| Crystal | Symmetry | Theory | Vibrational free energy (50 K) [meV/atom] | Vibrational free energy (100 K) [meV/atom] | Vibrational free energy (200 K) [meV/atom] | Vibrational free energy (298 K) [meV/atom] | Vibrational free energy (600 K) [meV/atom] | Vibrational free energy (1000 K) [meV/atom] |
|---|---|---|---|---|---|---|---|---|
| Er6CoBr10 | P-1, No. 2 | r2SCAN+rVV10 | 20 | 13 | -16 | -55 | -222 | -502 |
| orthorhombic MnGeN2 | - | r²SCAN | 74 | 73 | 65 | 51 | -29 | -188 |
| CaPtSbO6 | P-31c, No. 163 | r²SCAN | 68 | 66 | 57 | 41 | -44 | -212 |
| C12H24Cl2CuMn2N4O8 | P-1, No. 2 | r2SCAN+rVV10 | 207 | 206 | 199 | 188 | 136 | 29 |
| Cu3Cr8SnS16 | R3m, No. 160 | r²SCAN | 45 | 43 | 30 | 9 | -98 | -298 |
| CsCl-type CoSi | Pm-3m, No. 221 | r²SCAN | 49 | 48 | 38 | 20 | -78 | -264 |
| 1T-Ta2CS2 | - | r2SCAN+rVV10 | 55 | 53 | 41 | 21 | -79 | -269 |
| K3O(NO2) | I4cm, No. 108 | r²SCAN | 51 | 46 | 26 | -3 | -133 | -361 |
| Zn2SnSe4 | I-42m | r2SCAN+rVV10 | 27 | 21 | -1 | -35 | -183 | -437 |
| CuZnPdO4 | Imma | r²SCAN | 67 | 66 | 57 | 42 | -41 | -207 |
| ZnScMo3O8 | Cc, No. 9 | r2SCAN+U | 67 | 66 | 58 | 42 | -41 | -206 |
| Ca2MgF6 | P4_2/mnm, No. 136 | r²SCAN | 50 | 48 | 37 | 16 | -85 | -277 |